Simulation summary

compound; space group; case; functional; remark; result
L12 Rh₃Hf; -; -; DFT-r2SCAN; -; "density 13.47 g/cm³; cohesive energy 6.45 eV/atom; states at Fermi level 0.802 per eV per atom"
tetragonal PdPt₂(110) surface; I4/mmm; 7.8 Å slab; MS-B86bl; doubtful: it includes the strain energy of another functional's geometry; surface energy 1.9 J/m²
monoclinic PaCaRb₂S₄; P2/m; -; r2SCAN+rVV10; -; "energy above hull 0.0 meV/atom; cohesive energy 4.83 eV/atom; density 4.21 g/cm³; formation energy with spin-orbit coupling -1.948 eV/atom"
tetragonal TiHfN₂(110) surface; P4/mmm; -; DFT-r2SCAN; -; surface energy 1.6 J/m²
tetragonal GaIn₂Te₄; I4̄2m; -; r2SCAN+rVV10; -; "states at the Fermi level per eV per atom of its element (In 5s) 0.37; states at the Fermi level per eV per atom of its element (In 5p) 0.17; states at the Fermi level per eV per atom of its element (Ga 4s) 0.034; states at the Fermi level per eV per atom of its element (Ga 4p) 0.048; states at the Fermi level per eV per atom of its element (Te 5s) 0.032; states at the Fermi level per eV per atom of its element (Te 5p) 0.25"
monoclinic OsCsOBr₄; C2/m; -; r2SCAN+rVV10; -; formation energy -0.9 eV per atom
Tl3HoSb2Se6; C2/m; -; r2SCAN+rVV10 shifted to the HSE06 gap; 4f levels left out; "calculated onset above band gap 0.51 eV; onset of direct absorption at 10 per μm 1.88 eV; direct absorption at 589 nm 18 per μm; efficiency of an ideal solar cell 0.5 μm thick by direct absorption 19.6 %"
monoclinic WTi; P2₁/m; -; DFT-r2SCAN; -; "electrons per atom (filled shells, Ti 3d) 2.9; band centre from the Fermi level (filled shells, Ti 3d) -1.31 eV; electrons per atom (filled shells, W 5d) 5.1; band centre from the Fermi level (filled shells, W 5d) -2.15 eV"
Er2Ni3Si5; Ibam; -; DFT-r2SCAN; -; states at the Fermi level 0.24 per eV per atom
ilmenite-type TiZnO₃; -; mobile electrons; PBEsol on HSE06 bands; At their thermal speed the carriers would travel less than 0.5 nm between collisions, so transport in bands, which the calculation assumes, doesn't hold; "drift mobility at 300 K (a) 4.0 cm²/(V s); drift mobility at 300 K (c) 1.6 cm²/(V s)"
tetragonal SnAl₂Zr₅; I4/mcm; -; DFT-r2SCAN; -; "plasma frequency 2.41 eV; rms Fermi velocity 2.61 ×10⁵ m/s; resistivity times mean free path 23.5 ×10⁻¹⁶ Ω m²; lowest plasma frequency 2.29 eV; highest plasma frequency 2.46 eV; resistivity times mean free path along best axis 22.5 ×10⁻¹⁶ Ω m²"
orthorhombic AlPt₉La₂; Cmmm; -; DFT-r2SCAN; -; "states at Fermi level with spin-orbit coupling 0.50 per eV per atom; cohesive energy with spin-orbit coupling 5.74 eV/atom"
YZn3; Cmcm; -; DFT-r2SCAN; -; "states at the Fermi level per eV per atom of its element (Y 4d) 1.03; states at the Fermi level per eV per atom of its element (Zn 3d) 0.010"
monoclinic AgSnO₅As; C2/c; -; DFT-r2SCAN; -; "mean Bader basin volume (Ag) 18.4 Å³; mean Bader basin volume (Sn) 9.8 Å³; mean Bader basin volume (As) 7.6 Å³; mean Bader basin volume (O) 13.8 Å³"
triclinic MnLa₇Br₁₂; P1̄; -; r2SCAN+rVV10; -; "magnetisation 0.012 T; spin polarisation at Fermi level -7 %"
Ca4Rh7As6; Im-3m; -; DFT-r2SCAN; -; bulk modulus 122 GPa
orthorhombic Sn₂GaRh₅; Pbam; -; DFT-r2SCAN; -; "width of hyperbolic range 0.00 eV; mean interband ε2 from 800 to 2500 nm 43"
BaGe2F6; C2/c; -; r2SCAN shifted to the HSE06 gap; -; "refractive index at 589 nm (perpendicular to the ab plane) 1.64; refractive index at 589 nm (along b) 1.68; refractive index at 589 nm (along a) 1.76"
Pd6Au5As; Cmmm; -; DFT-r2SCAN; -; "density 14.33 g/cm³; energy above competing phases 5 meV/atom; cohesive energy 3.89 eV/atom; states at Fermi level 0.35 per eV per atom"
hexagonal MoWSe₄; P6̄m2; -; r2SCAN+rVV10; -; "hole mass (in the ab plane) 0.84 m_e; hole mass (along c) 1.3 m_e"
rhombohedral CrGeTe₃; R3̄; -; r2SCAN+rVV10; -; "hole mass (in the ab plane) 0.44 m_e; hole mass (along c) 5.6 m_e"
Ti5W3CN3; Imm2; at 4 GPa; DFT-PBEsol; -; density of states within about 0.4 eV of the Fermi level 0.597 states/eV per atom
monoclinic TlH₂F₈As; C2/m; -; DFT-HSE06; -; calculated band gap 6.3 eV
orthorhombic Ga₂SrS₄; Fddd; T = 300 K; DFT-r2SCAN; -; "frequency below which heat is carried (50%) 34 cm-1; frequency below which heat is carried (90%) 71 cm-1"